Simulation summary

Calculations on Cs3Li2CeCl9 (P-3m1) with r²SCAN+rVV10 yield a Li–Cl nearest-neighbor distance of 2.34 Å, a Ce–Cl nearest-neighbor distance of 2.62 Å and a Cs–Cl nearest-neighbor distance of 3.52 Å.

Calculations on orthorhombic B₄CaHfRu₆ (Pmmm, #47) with r²SCAN yield a Ru–B nearest-neighbor distance of 2.15 Å, a Hf–Ru nearest-neighbor distance of 2.96 Å and a minimum Ca–Ca interatomic distance of 2.97 Å.

Calculations on Ti2FePdSb2 (I-42d) with r²SCAN yield a Ti–Fe nearest-neighbor distance of 2.56 Å, a Fe–Sb nearest-neighbor distance of 2.57 Å and a Pd–Sb nearest-neighbor distance of 2.66 Å.

With r²SCAN, we obtain for RuIr5B4 (C2/m) an Ir–B nearest-neighbor distance of 2.07 Å and a Ru–B nearest-neighbor distance of 2.21 Å.

Calculations on orthorhombic BiSnTi (Fddd, #70) with r²SCAN yield a minimum Ti–Ti interatomic distance of 2.87 Å, a Ti–Bi nearest-neighbor distance of 2.92 Å and a Ti–Sn nearest-neighbor distance of 2.97 Å.

Calculations on Pt2AgB2 (I4/mmm) with r²SCAN yield a Pt–B nearest-neighbor distance of 2.13 Å and a Pt–Ag nearest-neighbor distance of 2.84 Å.

With r²SCAN, we obtain for monoclinic AsGaS₂Y₄ (P2/m, #10) an Y–S nearest-neighbor distance of 2.83 Å, an Y–Ga nearest-neighbor distance of 2.84 Å and an Y–As nearest-neighbor distance of 2.85 Å.

Calculations on monoclinic AcIrNa₂O₆ (P2₁/c, #14) with r²SCAN yield an Ir–O nearest-neighbor distance of 1.87 Å, a Na–O nearest-neighbor distance of 2.33 Å and an Ac–O nearest-neighbor distance of 2.41 Å.

With r²SCAN, we obtain for triclinic Gd₂O₁₄STe₄ (P1̄, #2) a S–O nearest-neighbor distance of 1.47 Å, a Te–O nearest-neighbor distance of 1.84 Å and a Gd–O nearest-neighbor distance of 2.19 Å.

Calculations on La6P2SeS3 (C2/m) with r²SCAN+rVV10 yield a La–P nearest-neighbor distance of 2.93 Å, a La–S nearest-neighbor distance of 2.93 Å and a La–Se nearest-neighbor distance of 3.04 Å.

With r²SCAN, we obtain for tetragonal CoIn₅Sr (P4/mmm, #123) a Co–In nearest-neighbor distance of 2.74 Å and a Sr–In nearest-neighbor distance of 3.30 Å.

Calculations on MgMn2Se3 (Immm) with r²SCAN yield a Mn–Se nearest-neighbor distance of 2.71 Å and a Mg–Se nearest-neighbor distance of 2.72 Å.

Calculations on orthorhombic CuRbS₃Th (Cmcm, #63) with r²SCAN+rVV10 yield a Cu–S nearest-neighbor distance of 2.32 Å, a Th–S nearest-neighbor distance of 2.77 Å and a Rb–S nearest-neighbor distance of 3.32 Å.

With r²SCAN+U, we obtain for cubic Ba₄MnO₁₂Ta₃ (Im3̄m, #229) a Ta–O nearest-neighbor distance of 1.94 Å, a Mn–O nearest-neighbor distance of 2.17 Å and a Ba–O nearest-neighbor distance of 2.91 Å.

With r²SCAN, we obtain for trigonal Ce₆MnS₁₄Si₂ (P3, #143) a Si–S nearest-neighbor distance of 2.10 Å, a Mn–S nearest-neighbor distance of 2.59 Å and a Ce–S nearest-neighbor distance of 2.84 Å.

With r²SCAN, we obtain for triclinic Ba₂Cu₂F₁₂Ga (P1̄, #2) a Cu–F nearest-neighbor distance of 1.85 Å, a Ga–F nearest-neighbor distance of 1.85 Å and a Ba–F nearest-neighbor distance of 2.69 Å.

Calculations on monoclinic Cl₅CsCuLa (C2/c, #15) with r²SCAN+rVV10 yield a Cu–Cl nearest-neighbor distance of 2.32 Å, a La–Cl nearest-neighbor distance of 2.76 Å and a Cs–Cl nearest-neighbor distance of 3.30 Å.

Calculations on monoclinic C₁₃H₁₁CdCl₂NO₅ (P2₁, #4) with r²SCAN+rVV10 yield a H–O nearest-neighbor distance of 0.98 Å, a N–H nearest-neighbor distance of 1.03 Å, a H–C nearest-neighbor distance of 1.08 Å, a C–O nearest-neighbor distance of 1.22 Å, a minimum C–C interatomic distance of 1.37 Å and a H–Cl nearest-neighbor distance of 2.24 Å.

With r²SCAN+rVV10, we obtain for tetragonal Bi₂Cu₂O₄Se₂Y (I4/mmm, #139) a Bi–O nearest-neighbor distance of 2.22 Å, an Y–O nearest-neighbor distance of 2.37 Å and a Cu–Se nearest-neighbor distance of 2.44 Å.

With r²SCAN+U+rVV10, we obtain for triclinic Br₂CuFeI₂ (P1, #1) a Fe–Br nearest-neighbor distance of 2.38 Å, a Cu–Br nearest-neighbor distance of 2.44 Å and a Cu–I nearest-neighbor distance of 2.56 Å.

Calculations on Ca2Ni4Sb3As (P-4m2) with r²SCAN yield a Ni–As nearest-neighbor distance of 2.47 Å, a Ni–Sb nearest-neighbor distance of 2.47 Å and a Ca–Sb nearest-neighbor distance of 3.29 Å.

With r²SCAN+rVV10, we obtain for monoclinic NbPd₂Se₃ (P2₁/m, #11) a Pd–Se nearest-neighbor distance of 2.47 Å and a Nb–Se nearest-neighbor distance of 2.53 Å.

Calculations on CrCo5Ir6 (Immm) with r²SCAN yield a Co–Ir nearest-neighbor distance of 2.59 Å and a Cr–Ir nearest-neighbor distance of 2.61 Å.

Calculations on orthorhombic Cr₃Mn (Immm, #71) with r²SCAN yield a minimum Cr–Cr interatomic distance of 2.60 Å and a Cr–Mn nearest-neighbor distance of 2.61 Å.